First-principles data

Task: estimate the r²SCAN result for the (100) zinc-blende manganese monoselenide surface (space group F-43m) (a half layer of Mn termination above Se, from the bulk band edges).
Answer: surface IP 7.3 eV

Q: What does r²SCAN+rVV10 give for the (0001) CsRbPt surface (space group P63/mmc)?
A: The surface IP is 2.3 eV.

Task: estimate the r²SCAN result for the (110) chalcopyrite silver gallium disulfide surface (space group I-42d) (16.0 Å thick film).
Answer: surface IP 6.1 eV

Q: What does r²SCAN give for the (11-1) Mg3ZnO4 surface (space group Cm) (Mg2O2 termination above MgZnO2, from the bulk band edges)?
A: The surface IP is 5.5 eV.

Task: estimate the HSE06 result for the (001) In2GaAs3 surface (space group I-4m2) (a half layer of Ga termination above As, from the bulk band edges).
Answer: surface IP 5.1 eV

Q: What does r²SCAN give for the (10-10) K2PtC2 surface (space group P-3m1)?
A: The surface IP is 1.9 eV.

Task: estimate the HSE06 result for the (010) GdFeO3-type barium zirconium trisulfide surface (S termination above Zr, from the bulk band edges).
Answer: surface IP 6.7 eV

Q: What does r²SCAN give for the (310) La2RhIrO6 surface (space group C2/m)?
A: The surface IP is 2.6 eV.

Task: estimate the r²SCAN+rVV10 result for a (0001) slab of Ba3(AsO4)2 (tribarium diarsenate) (space group R-3m).
Answer: surface IP 4.9 eV

Q: What does HSE06 give for the (100) Zn4OS3 surface (space group P-43m) (a half layer of Zn termination above 2 S, from the bulk band edges)?
A: The surface IP is 6.2 eV.

Q: What does r²SCAN give for a (100) slab of Bi2O3 (bismuth sesquioxide) (space group P-421c) (O termination above Bi and O, from the bulk band edges)?
A: The surface IP is 5.8 eV.

In the lab, Si (Fd-3m) shows a surface ionisation energy of 5.3 eV (single crystal, (110) face, clean reconstructed surface).
Task: estimate the HSE06 result for the (110) type-I clathrate elemental silicon surface (a half layer of Si termination above Si and 2 Si, from the bulk band edges).
Answer: surface IP 5.9 eV

Task: estimate the r²SCAN result for a (10-1) slab of Y2GeO5 (yttrium oxyorthogermanate) (space group C2/c).
Answer: surface IP 7.2 eV

Task: estimate the r²SCAN result for the (11-1) alpha-strontium metagermanate surface (O termination above GeO, O and 2 Sr, from the bulk band edges).
Answer: surface IP 7.2 eV

Task: estimate the HSE06 result for the (001) Ge5Si11 surface (space group Cm) (Ge termination above Ge and Ge, from the bulk band edges).
Answer: surface IP 4.7 eV

Q: What does r²SCAN give for the (210) surface of SrGa2As2 (space group P2/m)?
A: The surface IP is 3.7 eV.

Task: estimate the r²SCAN result for the (100) tetragonal TiSnO3 surface (SnO termination above TiO2, from the bulk band edges).
Answer: surface IP 4.7 eV

Q: What does HSE06 give for the (111) surface of ScRhTe (space group F-43m) (ending in Te over Rh, from the bulk band edges)?
A: The surface IP is 5.1 eV.

Task: estimate the r²SCAN result for the (001) KLa2NbO6 surface (space group C2/m).
Answer: surface IP 4.4 eV

Task: estimate the r²SCAN+U result for the (010) surface of NaNiF3 (space group Pnma) (ending in F over Ni, from the bulk band edges).
Answer: surface IP 7.3 eV

Task: estimate the r²SCAN result for a (10-10) slab of Er2O2Se (erbium oxyselenide) (space group P-3m1) (a half layer of Se termination above ErO, from the bulk band edges) (remark: 4f levels left out).
Answer: surface IP 5.8 eV

Task: estimate the HSE06 result for the (11-20) In3Al2PSb4 surface (space group R3m) (8.8 Å thick film).
Answer: surface IP 5.2 eV

Task: estimate the r²SCAN+rVV10 result for a (001) slab of PdSeO3 (palladium(II) selenite) (space group P21/m) (Se termination above 2 O, from the bulk band edges).
Answer: surface IP 5.5 eV

Task: estimate the PBEsol+D3(BJ) result for a 2D sheet of C3NH5Br.
Answer: IP 6.7 eV